Calculated properties

| compound | space group | theory | remark | bulk modulus divided by modulus of rigidity | compressional wave velocity [km s⁻¹] | shear wave velocity [km s⁻¹] | average acoustic velocity [km s⁻¹] | T$_{D}$ [K] | minimum lattice thermal conductivity [W m-1 K-1] |
|---|---|---|---|---|---|---|---|---|---|
| scheelite-type hafnium orthosilicate | #88 | r2SCAN | - | 2.09 | 7.39 | 3.99 | 4.46 | 622 | 1.9 |
| Al$_{2}$Mg$_{5}$Sr | #71 | r2SCAN | metallic, and in good metals electrons carry most of the heat | 1.62 | 5.72 | 3.33 | 3.69 | 375 | 0.80 |
| KLi3PbO4 | P-1 | r2SCAN | - | 1.85 | 4.83 | 2.71 | 3.02 | 389 | 1.1 |
| SnBaNa$_{2}$Te$_{4}$ | #121 | r2SCAN+rVV10 | - | 3.29 | 2.68 | 1.25 | 1.40 | 130 | 0.28 |
| Ti6PdGe2 | P-62m | r2SCAN | metallic, and in good metals electrons carry most of the heat | 1.98 | 6.10 | 3.35 | 3.73 | 437 | 1.1 |
| Ga$_{2}$Ag$_{9}$Mg | #123 | r2SCAN | metallic, and in good metals electrons carry most of the heat | 4.14 | 3.68 | 1.57 | 1.78 | 206 | 0.57 |
| Y$_{8}$CS$_{3}$ | #166 | r2SCAN+rVV10 | metallic, and in good metals electrons carry most of the heat | 1.99 | 4.85 | 2.66 | 2.97 | 301 | 0.66 |
| PtCa$_{4}$Ge$_{3}$ | #25 | r2SCAN | metallic, and in good metals electrons carry most of the heat | 1.76 | 4.35 | 2.47 | 2.75 | 281 | 0.61 |
| Cs2AgZn(SCN)5 | Pmn21 | r2SCAN | - | 2.14 | 2.65 | 1.42 | 1.59 | 167 | 0.38 |
| Au$_{2}$GeS$_{3}$ | #36 | r2SCAN+rVV10 | - | 2.04 | 2.50 | 1.36 | 1.52 | 159 | 0.36 |
| Pt$_{2}$NiV | #59 | r2SCAN | metallic, and in good metals electrons carry most of the heat | 2.74 | 5.02 | 2.49 | 2.79 | 350 | 0.99 |
| ZnPd$_{2}$Mg$_{6}$ | #164 | r2SCAN | metallic, and in good metals electrons carry most of the heat | 2.14 | 4.91 | 2.63 | 2.94 | 335 | 0.83 |
| Ga$_{4}$Rh$_{3}$NiLa$_{2}$ | #115 | r2SCAN | metallic, and in good metals electrons carry most of the heat | 5.17 | 4.20 | 1.65 | 1.87 | 210 | 0.60 |
| SrFeCoSi2 | I-4m2 | r2SCAN | metallic, and in good metals electrons carry most of the heat | 1.07 | 5.41 | 3.49 | 3.83 | 443 | 1.0 |
| BiBa$_{6}$Sb$_{2}$As | #14 | r2SCAN+rVV10 | - | 3.04 | 2.68 | 1.28 | 1.44 | 120 | 0.23 |
| C$_{2}$H$_{13}$NO$_{12}$Se$_{2}$U | #2 | r2SCAN+rVV10 | - | 2.11 | 3.57 | 1.93 | 2.15 | 295 | 0.88 |